r²SCAN predicts that Cu<sub>72</sub>Si<sub>23</sub>Sn [P-6m2] has a cell volume V of 1128 Å³ and a number of formula units Z of 1.
PBE predicts that BrMn<sub>3</sub>O<sub>4</sub> [P4/nmm] has a cell volume V of 275.2 Å³ and a number of atoms in the cell of 16.
LAK predicts that OsSi [Pm-3m] has a cell volume V of 25.56 Å³ and a number of atoms in the cell of 2.
LDA predicts that BrClTl<sub>2</sub> [P4mm] has a cell volume V of 317.6 Å³, a number of formula units Z of 3 and a volume per atom of 26.47 Å³.
vdW-DF2 predicts that NbVW [P4/nmm] has a cell volume V (Z = 2) of 100.7 Å³ and a volume per atom of 16.78 Å³.
HISS gives CuGaS<sub>4</sub>Zn<sub>2</sub> [I-4] a cell volume V (Z = 2) of 305.9 Å³.
r2SCAN+rVV10 gives F<sub>6</sub>H<sub>6</sub>Na<sub>2</sub>O [P2<sub>1</sub>/c] a cell volume V (60 atoms) of 578.4 Å³.
r²SCAN predicts that Ag<sub>3</sub>AuPd<sub>4</sub>Pt [Imm2] has a cell volume V (Z = 2) of 287.4 Å³ and a volume per atom of 15.97 Å³.
LDA predicts that cubic perovskite cesium magnesium fluoride has a cell volume V (Z = 1) of 68.79 Å³ and a volume per atom of 13.76 Å³.
r2SCAN+rVV10 predicts that CuFe<sub>2</sub>Se<sub>4</sub>Tl [P4<sub>1</sub>22] has a cell volume V of 808.6 Å³ and a number of formula units Z of 4.
r2SCAN+rVV10 gives AsPtY [P6<sub>3</sub>/mmc] a cell volume V (12 atoms) of 239.3 Å³ and a volume per atom of 19.94 Å³.
r²SCAN predicts that FeIr [I4<sub>1</sub>/amd] has a cell volume V of 105.8 Å³, a number of atoms in the cell of 8 and a volume per atom of 13.23 Å³.
r²SCAN predicts that AuPtZn<sub>2</sub> [P4/mmm] has a cell volume V (4 atoms) of 59.71 Å³.
r²SCAN gives As<sub>2</sub>CaPd<sub>2</sub> [I4/mmm] a cell volume V (10 atoms) of 190.0 Å³ and a volume per atom of 19.00 Å³.
r²SCAN predicts that perovskite calcium ruthenium trioxide has a cell volume V (Z = 4) of 226.6 Å³ and a volume per atom of 11.33 Å³.
SevenNet-0 (machine-learned potential) predicts that PtCuAl [P-3m1] has a cell volume V of 83.63 Å³ and a number of atoms in the cell of 6.
PET-OMat-S (machine-learned potential) gives Se<sub>4</sub>W<sub>3</sub> [P6<sub>3</sub>/m] a cell volume V of 294.6 Å³ and a number of atoms in the cell of 14.
GAM gives Hf<sub>3</sub>O<sub>8</sub>Sn [I-42m] a cell volume V of 280.5 Å³ and a number of atoms in the cell of 24.
CHGNet 0.3.0 (machine-learned potential) predicts that zinc-blende InP [F-43m] has a cell volume V of 211.4 Å³ and a number of formula units Z of 4.
PBEsol gives AuW<sub>3</sub> [Pm-3n] a cell volume V (Z = 2) of 126.6 Å³ and a volume per atom of 15.83 Å³.
PET-OMat-S (machine-learned potential) predicts that CoMgMnNi [F-43m] has a cell volume V (16 atoms) of 200.2 Å³.
PBEsol gives CoFeGa<sub>2</sub>Ir<sub>2</sub>Mn<sub>2</sub> [P-4m2] a cell volume V (8 atoms) of 99.68 Å³.
r²SCAN predicts that SrCaAg2P2 [P-3m1] has a cell volume V of 132.2 Å³ and a number of formula units Z of 1.
MACE-MPA-0 (machine-learned potential) predicts that BCCuRu [Amm2] has a cell volume V (Z = 2) of 73.97 Å³ and a volume per atom of 9.247 Å³.
r²SCAN predicts that CaCd2P2 [P-3m1] has a cell volume V of 111.9 Å³ and a number of formula units Z of 1.
PET-MAD-S 1.6 (machine-learned potential) gives ScSe<sub>2</sub>Y [R-3m] a cell volume V (hexagonal axes) of 264.4 Å³, a number of atoms in the cell of 12 and a volume per atom of 22.03 Å³.
PET-OMat-S (machine-learned potential) predicts that CuGeIrS<sub>4</sub> [Imma] has a cell volume V of 499.9 Å³ and a number of atoms in the cell of 28.
PET-OMAD-S (machine-learned potential) predicts that ZrScC4 [P6/mmm] (remark: doubtful: it relaxed to a cell whose proportions differ from the given one's by over 8%) has a cell volume V of 52.59 Å³, a number of formula units Z of 1 and a volume per atom of 8.766 Å³.
r2SCAN+D4 gives SbCl3 [R-3] a cell volume V (hexagonal axes, 24 atoms) of 832.8 Å³.
r²SCAN gives N<sub>4</sub>TiZr<sub>3</sub> [Pmmm] a cell volume V of 91.88 Å³ and a number of atoms in the cell of 8.
PET-OMAD-S (machine-learned potential) gives Ge<sub>7</sub>Pb<sub>2</sub>Sn<sub>3</sub> [Cm] a cell volume V of 685.3 Å³ and a number of formula units Z of 2.
r²SCAN predicts that InN<sub>6</sub>Sc<sub>4</sub>Y [C2/m] has a cell volume V (Z = 2) of 293.3 Å³ and a volume per atom of 12.22 Å³.